{"formula": "Tl3Sc3HfS8", "sg": "R-3m", "xc": "DFT (r2SCAN)", "field gradient Vzz (Tl) [×10²¹ V/m²]": -10.0, "field gradient's asymmetry (Tl)": 0.02, "field gradient Vzz (Sc) [×10²¹ V/m²]": -0.48, "field gradient's asymmetry (Sc)": 0.66, "quadrupole coupling size (Sc) [MHz]": 2.58, "highest NQR line (Sc) [MHz]": 0.527}
{"formula": "Y2CrB6", "sg": "Pbam", "xc": "DFT (r2SCAN)", "field gradient Vzz (Cr) [×10²¹ V/m²]": 3.02, "field gradient's asymmetry (Cr)": 0.95, "quadrupole coupling size (Cr) [MHz]": 11.0, "highest NQR line (Cr) [MHz]": 6.25}
{"formula": "Ba4Pd2Ag5", "sg": "P2/m", "xc": "DFT (r2SCAN)", "field gradient Vzz (Pd) [×10²¹ V/m²]": 10.4, "field gradient's asymmetry (Pd)": 0.23, "quadrupole coupling size (Pd) [MHz]": 166, "highest NQR line (Pd) [MHz]": 49.4}
{"formula": "Fe2NiB2", "sg": "P4/mbm", "xc": "DFT (r2SCAN)", "field gradient Vzz (B) [×10²¹ V/m²]": -0.27, "field gradient's asymmetry (B)": 0.31, "quadrupole coupling size (B) [MHz]": 0.267, "highest NQR line (B) [MHz]": 0.136}
{"formula": "BaGaNbO5", "sg": "C2/c", "xc": "DFT (r2SCAN)", "field gradient Vzz (Ba) [×10²¹ V/m²]": 18.3, "field gradient's asymmetry (Ba)": 0.07, "quadrupole coupling size (Ba) [MHz]": 104, "highest NQR line (Ba) [MHz]": 52.1, "field gradient Vzz (Ga) [×10²¹ V/m²]": 1.58, "field gradient's asymmetry (Ga)": 0.97}
{"formula": "La2NiScO6", "sg": "P21/c", "xc": "r2SCAN+U", "field gradient Vzz (La) [×10²¹ V/m²]": -11.0, "field gradient's asymmetry (La)": 0.19, "quadrupole coupling size (La) [MHz]": 54.7, "highest NQR line (La) [MHz]": 11.7, "field gradient Vzz (Ni) [×10²¹ V/m²]": -5.79, "field gradient's asymmetry (Ni)": 0.04}
{"formula": "Sc2Ag3Ga2", "sg": "Cmmm", "xc": "DFT (r2SCAN)", "field gradient Vzz (Sc) [×10²¹ V/m²]": -1.67, "field gradient's asymmetry (Sc)": 0.71, "quadrupole coupling size (Sc) [MHz]": 8.89, "highest NQR line (Sc) [MHz]": 1.80, "field gradient Vzz (Ga) [×10²¹ V/m²]": 3.47, "field gradient's asymmetry (Ga)": 0.45}
{"formula": "Hg4CdF12", "sg": "I4/mmm", "xc": "DFT (r2SCAN)", "field gradient Vzz (Cd) [×10²¹ V/m²]": -1.29, "field gradient's asymmetry (Cd)": 0.00}
{"formula": "Sr3Rh4Sn13", "sg": "Pm-3n", "xc": "DFT (r2SCAN)", "field gradient Vzz (Sr) [×10²¹ V/m²]": 4.44, "field gradient's asymmetry (Sr)": 0.00, "quadrupole coupling size (Sr) [MHz]": 32.7, "highest NQR line (Sr) [MHz]": 5.46, "field gradient Vzz (Rh) [×10²¹ V/m²]": 3.34, "field gradient's asymmetry (Rh)": 0.00}
{"formula": "Cs2Ac2HfSe6", "sg": "C2/m", "xc": "r2SCAN+rVV10", "field gradient Vzz (Hf) [×10²¹ V/m²]": -2.28, "field gradient's asymmetry (Hf)": 0.97, "quadrupole coupling size (Hf) [MHz]": 186, "highest NQR line (Hf) [MHz]": 35.8}
{"formula": "Y2ScMg", "sg": "P4/mmm", "xc": "DFT (r2SCAN)", "field gradient Vzz (Y) [×10²¹ V/m²]": -1.10, "field gradient's asymmetry (Y)": 0.00, "field gradient Vzz (Sc) [×10²¹ V/m²]": 1.02, "field gradient's asymmetry (Sc)": 0.00, "quadrupole coupling size (Sc) [MHz]": 5.41, "highest NQR line (Sc) [MHz]": 1.16}
{"formula": "Y4PtTeS2", "sg": "P2/m", "xc": "DFT (r2SCAN)", "field gradient Vzz (Te) [×10²¹ V/m²]": 5.40, "field gradient's asymmetry (Te)": 0.21}
{"formula": "MnAu4Bi", "sg": "P4/mmm", "xc": "DFT (r2SCAN)", "field gradient Vzz (Mn) [×10²¹ V/m²]": -0.84, "field gradient's asymmetry (Mn)": 0.00, "quadrupole coupling size (Mn) [MHz]": 6.70, "highest NQR line (Mn) [MHz]": 2.01, "field gradient Vzz (Bi) [×10²¹ V/m²]": 14.3, "field gradient's asymmetry (Bi)": 0.00}
{"formula": "Hf2ZrNi2Pt2As4", "sg": "Pm", "xc": "DFT (r2SCAN)", "field gradient Vzz (Zr) [×10²¹ V/m²]": -1.54, "field gradient's asymmetry (Zr)": 0.15, "quadrupole coupling size (Zr) [MHz]": 6.56, "highest NQR line (Zr) [MHz]": 1.96}
{"formula": "AuP2", "sg": "C2/c", "xc": "DFT (r2SCAN)", "field gradient Vzz (P) [×10²¹ V/m²]": -3.97, "field gradient's asymmetry (P)": 0.77}
{"formula": "HgBr2", "sg": "P-3m1", "xc": "r2SCAN+rVV10", "field gradient Vzz (Br) [×10²¹ V/m²]": -4.70, "field gradient's asymmetry (Br)": 0.00, "quadrupole coupling size (Br) [MHz]": 35.1, "highest NQR line (Br) [MHz]": 17.5}